Calculated properties

r²SCAN+rVV10 shifted to the HSE06 gap gives Tl2ReCl5F [I4mm] an onset of direct absorption at 1 per μm of 3.01 eV, a calculated onset above band gap of 0.19 eV, an onset of direct absorption at 10 per μm of 3.29 eV, a direct absorption at 589 nm of 0.00 per μm and an efficiency of an ideal solar cell 0.5 μm thick by direct absorption of 2.8 %.

r²SCAN gives YbCo2Ge2 [I4/mmm] an interband ε2 (0.5 eV) of 57, an interband ε2 (0.75 eV) of 45, an interband ε2 (1 eV) of 30, an interband ε2 (1.25 eV) of 25, an interband ε2 (1.5 eV) of 19 and an interband ε2 (2 eV) of 12.

r²SCAN+U predicts that Sr2TaMoO6 [P2_1/c] has a mean Bader basin volume (Sr) of 16.0 Å³, a mean Bader basin volume (Ta) of 8.8 Å³, a mean Bader basin volume (Mo) of 11.9 Å³ and a mean Bader basin volume (O) of 13.1 Å³.

r²SCAN+rVV10 predicts that SrAcIn4Bi4 [P-3m1] has a bulk modulus of 33 GPa.

r²SCAN gives SmAgSi [P-62m] a states at the Fermi level of 0.13 per eV per atom.

HSE gives the (10-10) facet of Ti3Cu4Si2 [P-62m] (5.2 Å film) a density of states within about 0.2 eV of the Fermi level of 0.567 states/eV per atom.

HSE06 with spin–orbit coupling predicts that Al0.75Ga0.25N/Al0.875Ga0.125N on AlN(0001) (remark: this method failed a lab check: barrier for holes) has a hole barrier from the first layer into the second of 0.075 eV.

r²SCAN+rVV10 predicts that Cu3NpBr8 [R-3m] has a magnetisation of 0.074 T and a spin polarisation at Fermi level of 100 %.

r²SCAN gives BaAuScS3 [P2_1/m] a quadrupole coupling size (Sc) of 9.80 MHz and a highest NQR line (Sc) of 1.96 MHz.

r²SCAN gives YZr2Al [Cmcm] a states at the Fermi level per eV per atom of its element (Y 4d) of 0.86, a states at the Fermi level per eV per atom of its element (Zr 4d) of 1.12 and a states at the Fermi level per eV per atom of its element (Al 3p) of 0.76.

GGA-PBEsol predicts that a neutral W-on-Ru antisite (site 1 of 4) in Ta2WRu9 [P4/mmm] (48-atom cell, from the pure elements) has a formation energy of 0.7 eV.

HISS gives TaCuAl [Imma] a lowest optical phonon at the zone centre (negative if imaginary) of 123.8 cm⁻¹.

r²SCAN+D3(BJ) gives titanium nitride bromide [R-3m] (-2% uniaxial strain along [11-20]) a lattice constant c of 28.50 Å, a density of 4.928 g/cm³, a mean distance to the nearest neighbour of 2.240 Å, a shortest distance from Ti to its first shell of neighbours of 1.996 Å, a longest distance from Ti to its first shell of neighbours of 2.021 Å and a mean transverse strain of 0.600 %.

LDA predicts that the (100) facet of Cu2Ru3O8 [C2/m] (9.4 Å film) (remark: doubtful) has a work function of 5.6 eV.

r²SCAN gives Nb2Ni5Te6 [P-1] a volume of 22 Å³/atom.

r²SCAN+rVV10 with HSE06 band edges gives monoclinic Al2O3 (100) on rhombohedral KDyS2 (0001) (remark: 4f levels left out) a valence offset (film less substrate) of -5.20 eV and a conduction offset (film less substrate) of -1.72 eV.

GGA-PBEsol gives GaAl2P3 [P63mc] a lowest optical phonon at the zone centre (negative if imaginary) of 49.59 cm⁻¹, a mean lattice thermal conductivity at 300 K of 44.85 W/(m K), a lattice thermal conductivity across the c axis at 300 K of 51.41 W/(m K), a lattice thermal conductivity along the c axis at 300 K of 31.72 W/(m K) and a mean lattice thermal conductivity at 300 K with a single isotope of each element of 45.87 W/(m K).

GGA-PBEsol gives the (10-10) facet of HfNi3Ge2 [P6_3/mmc] (10.5 Å film) a density of states within about 0.2 eV of the Fermi level of 0.607 states/eV per atom.

r²SCAN predicts that La4InSnO [Cmcm] has a calculated band gap with spin-orbit coupling of 0.00 eV.

r²SCAN predicts that TiVWB6 [P-6m2] has a density of 7.69 g/cm³, an energy above competing phases of 68 meV/atom, a cohesive energy of 6.74 eV/atom and a states at Fermi level of 0.34 per eV per atom.

SOGGA predicts that magnesium hexafluorogermanate [Fm-3m] has an electron effective mass of 0.59 m_e.

r²SCAN predicts that La3Pt4P2 [C2/m] has a shear modulus of 40.2 GPa, a Young's modulus of 109 GPa, a Poisson ratio of 0.35, a density of 10.7 g/cm³, a hydrostatic bulk modulus of 118 GPa and a universal anisotropy index of 0.33.

r²SCAN+U predicts that Sr3CoScO6 [R-3c] has an energy above hull of 0.0 meV/atom and a density of 5.36 g/cm³.

GGA-PBEsol gives substitutional Tl on the In site in CrCo2In Heusler alloy (1 in 8) a density of states within about 0.4 eV of the Fermi level of 1.178 states/eV per atom, a spin polarisation near the Fermi level of 63.67 %, a net spin moment of the cell of 25.05 μB and a largest spin moment on one atom of 1.788 μB.